crystal, symmetry, case, method, remark, result
Ba6Te5Se, "C2/m, monoclinic", free holes, HSE06 + spin-orbit coupling, -, maximum S²σ/τ at 300 K 6.7 ×10¹⁰ W/(m K² s); maximum S²σ/τ at 600 K 20 ×10¹⁰ W/(m K² s); maximum S²σ/τ at 900 K 33 ×10¹⁰ W/(m K² s)
Ga4CaBaO8, "Imm2, orthorhombic", n-type conduction, r2SCAN + spin-orbit coupling, -, maximum S²σ/τ at 300 K 2.5 ×10¹⁰ W/(m K² s); maximum S²σ/τ at 600 K 7.0 ×10¹⁰ W/(m K² s); maximum S²σ/τ at 900 K 13 ×10¹⁰ W/(m K² s)
AgLaTeS, "R-3m, rhombohedral", free holes, HSE06 + spin-orbit coupling, -, "max. power factor/τ (Seebeck magnitude ≥ 100 μV/K, T = 600 K) 9.1 ×10¹⁰ W/(m K² s)"
orthorhombic strontium hafnate, "Pnma, orthorhombic", free holes, r2SCAN + spin-orbit coupling, -, maximum S²σ/τ at 300 K 28 ×10¹⁰ W/(m K² s); maximum S²σ/τ at 600 K 46 ×10¹⁰ W/(m K² s); maximum S²σ/τ at 900 K 52 ×10¹⁰ W/(m K² s)
TlF3, Pnma, electrons, HSE06 + spin-orbit coupling, -, maximum S²σ/τ at 300 K 2.4 ×10¹⁰ W/(m K² s); maximum S²σ/τ at 600 K 6.6 ×10¹⁰ W/(m K² s); maximum S²σ/τ at 900 K 12 ×10¹⁰ W/(m K² s)
Mg2ZnS3, Cc, electrons, r2SCAN + spin-orbit coupling, -, "max. power factor/τ (Seebeck magnitude ≥ 100 μV/K, T = 300 K) 2.1 ×10¹⁰ W/(m K² s); max. power factor/τ (Seebeck magnitude ≥ 100 μV/K, T = 600 K) 5.8 ×10¹⁰ W/(m K² s); max. power factor/τ (Seebeck magnitude ≥ 100 μV/K, T = 900 K) 27 ×10¹⁰ W/(m K² s)"
Ag3In(AsO4)2, C2/m, holes, HSE06 + spin-orbit coupling, -, maximum S²σ/τ at 300 K 11 ×10¹⁰ W/(m K² s); maximum S²σ/τ at 600 K 13 ×10¹⁰ W/(m K² s); maximum S²σ/τ at 900 K 12 ×10¹⁰ W/(m K² s)
TaSrSbO6, "P-31c, trigonal", n-type conduction, HSE06 + spin-orbit coupling, -, maximum S²σ/τ at 300 K 11 ×10¹⁰ W/(m K² s); maximum S²σ/τ at 600 K 20 ×10¹⁰ W/(m K² s); maximum S²σ/τ at 900 K 28 ×10¹⁰ W/(m K² s)
C4H12F2Ga2N2O8P2, "P-1, triclinic", free holes, HSE06 + spin-orbit coupling, "The holes are so heavy that they may hop rather than move in bands, which the calculation assumes", maximum S²σ/τ at 300 K 9.4 ×10¹⁰ W/(m K² s); maximum S²σ/τ at 600 K 11 ×10¹⁰ W/(m K² s); maximum S²σ/τ at 900 K 11 ×10¹⁰ W/(m K² s)
CaTa2O11P2, "C2/c, monoclinic", free holes, HSE06 + spin-orbit coupling, -, maximum S²σ/τ at 300 K 5.0 ×10¹⁰ W/(m K² s); maximum S²σ/τ at 600 K 7.2 ×10¹⁰ W/(m K² s); maximum S²σ/τ at 900 K 9.9 ×10¹⁰ W/(m K² s)
CdSr2As2, "Cmc2_1, orthorhombic", free holes, r2SCAN + spin-orbit coupling, "The undoped crystal's own electrons and holes change the coefficient by 10 μV/K or more up to 10¹⁸ per cm³ at 900 K, and the second set's often at heavier doping and lower temperature too. Those values hang on the gap, and on giving electrons and holes the same relaxation time. r2SCAN usually makes a gap too narrow. HSE06 gives these bands a gap of 1.19 eV", "max. power factor/τ (Seebeck magnitude ≥ 100 μV/K, T = 300 K) 3.9 ×10¹⁰ W/(m K² s)"
RuAsP, "Pmn2_1, orthorhombic", free holes, HSE06 + spin-orbit coupling, -, "max. power factor/τ (Seebeck magnitude ≥ 100 μV/K, T = 300 K) 26 ×10¹⁰ W/(m K² s)"
BiTeCl, P63mc, holes, HSE06 + spin-orbit coupling, -, maximum S²σ/τ at 600 K 9.0 ×10¹⁰ W/(m K² s); maximum S²σ/τ at 900 K 18 ×10¹⁰ W/(m K² s)
SrPt4P6, C2/c, electrons, HSE06 + spin-orbit coupling, -, "max. power factor/τ (Seebeck magnitude ≥ 100 μV/K, T = 300 K) 5.3 ×10¹⁰ W/(m K² s); max. power factor/τ (Seebeck magnitude ≥ 100 μV/K, T = 600 K) 17 ×10¹⁰ W/(m K² s)"
K2SO3 (potassium sulfite), "P-3m1, trigonal", free holes, r2SCAN + spin-orbit coupling, "The holes are so heavy that they may hop rather than move in bands, which the calculation assumes", maximum S²σ/τ at 300 K 7.3 ×10¹⁰ W/(m K² s); maximum S²σ/τ at 600 K 11 ×10¹⁰ W/(m K² s); maximum S²σ/τ at 900 K 12 ×10¹⁰ W/(m K² s)
Mg3N2 (magnesium nitride), "R-3c, rhombohedral", free holes, HSE06 + spin-orbit coupling, -, maximum S²σ/τ at 300 K 15 ×10¹⁰ W/(m K² s); maximum S²σ/τ at 600 K 37 ×10¹⁰ W/(m K² s); maximum S²σ/τ at 900 K 51 ×10¹⁰ W/(m K² s)
Na2MgSi5O12, P2/c, electrons, r2SCAN + spin-orbit coupling, -, maximum S²σ/τ at 300 K 2.8 ×10¹⁰ W/(m K² s); maximum S²σ/τ at 600 K 7.6 ×10¹⁰ W/(m K² s); maximum S²σ/τ at 900 K 14 ×10¹⁰ W/(m K² s)
HgAs2O6, "P-31m, trigonal", n-type conduction, HSE06 + spin-orbit coupling, -, maximum S²σ/τ at 300 K 2.0 ×10¹⁰ W/(m K² s); maximum S²σ/τ at 600 K 5.7 ×10¹⁰ W/(m K² s); maximum S²σ/τ at 900 K 10 ×10¹⁰ W/(m K² s)
Bi3SbTe6, "R-3m, rhombohedral", free holes, r2SCAN + spin-orbit coupling, "The undoped crystal's own electrons and holes change the coefficient by 10 μV/K or more up to 10¹⁹ per cm³ at 300 K, up to 10²⁰ at 600 K and up to 10²⁰ at 900 K, and the second set's often at heavier doping and lower temperature too. Those values hang on the gap, and on giving electrons and holes the same relaxation time. r2SCAN usually makes a gap too narrow. HSE06 gives these bands a gap of 0.12 eV", maximum S²σ/τ at 300 K 17 ×10¹⁰ W/(m K² s); maximum S²σ/τ at 600 K 32 ×10¹⁰ W/(m K² s); maximum S²σ/τ at 900 K 43 ×10¹⁰ W/(m K² s)
ZrMo2O8 (zirconium molybdate), "C2/m, monoclinic", n-type conduction, HSE06 + spin-orbit coupling, -, maximum S²σ/τ at 300 K 8.1 ×10¹⁰ W/(m K² s); maximum S²σ/τ at 600 K 26 ×10¹⁰ W/(m K² s); maximum S²σ/τ at 900 K 41 ×10¹⁰ W/(m K² s)
Ga2ZnTe2S2, "P1, triclinic", free holes, r2SCAN + spin-orbit coupling, -, maximum S²σ/τ at 300 K 9.1 ×10¹⁰ W/(m K² s); maximum S²σ/τ at 600 K 24 ×10¹⁰ W/(m K² s); maximum S²σ/τ at 900 K 38 ×10¹⁰ W/(m K² s)
Ba2AuAs, Fm-3m, holes, r2SCAN + spin-orbit coupling, "The undoped crystal's own electrons and holes change the coefficient by 10 μV/K or more up to 10¹⁸ per cm³ at 600 K and up to 10¹⁹ at 900 K, and the second set's often at heavier doping and lower temperature too. Those values hang on the gap, and on giving electrons and holes the same relaxation time. r2SCAN usually makes a gap too narrow. HSE06 gives these bands a gap of 0.86 eV", maximum S²σ/τ at 300 K 43 ×10¹⁰ W/(m K² s); maximum S²σ/τ at 600 K 100 ×10¹⁰ W/(m K² s); maximum S²σ/τ at 900 K 150 ×10¹⁰ W/(m K² s)
BrCl, Cmcm, electrons, HSE06 + spin-orbit coupling, -, maximum S²σ/τ at 300 K 24 ×10¹⁰ W/(m K² s); maximum S²σ/τ at 600 K 47 ×10¹⁰ W/(m K² s); maximum S²σ/τ at 900 K 57 ×10¹⁰ W/(m K² s)
MgAlON, Pca21, electrons, r2SCAN + spin-orbit coupling, -, maximum S²σ/τ at 300 K 2.4 ×10¹⁰ W/(m K² s); maximum S²σ/τ at 600 K 6.6 ×10¹⁰ W/(m K² s); maximum S²σ/τ at 900 K 12 ×10¹⁰ W/(m K² s)